HSE06 run on AsI3F6 (space group P-1, No. 2) finished: calculated minimum vertical gap between the valence and conduction bands = 2.40 eV, calculated band gap including spin-orbit coupling = 2.25 eV, calculated minimum direct band gap with spin-orbit coupling = 2.34 eV
r²SCAN run on LaPt4Ga (space group Cmmm) finished: electric field gradient V_zz at La = 15.5 ×10²¹ V/m², EFG asymmetry parameter η at the La site = 0.29, modulus of the lanthanum nuclear quadrupole coupling e²Qq/h = 77.3 MHz, La NQR frequency ν_NQR (highest line) = 16.4 MHz, electric field gradient V_zz at Ga = 6.74 ×10²¹ V/m², EFG asymmetry parameter η at the Ga site = 0.76